Simulation summary

VGdO4(110) surface in No. 141, 2 O termination above GdV, from the bulk band edges by HSE06 → VBM depth below vacuum 8.79 eV
ZrCrCuS4(011) surface in No. 74, a half-occupied layer of Cr termination above Cu, from the bulk band edges by r2SCAN → VBM depth below vacuum 4.91 eV
Re3HSe4(110) surface in No. 63 by r²SCAN+rVV10 → VBM depth below vacuum 5.28 eV
Ga6Te4SeS, isolated sheet by HSE06 (remark: doubtful) → VBM depth below vacuum 5.79 eV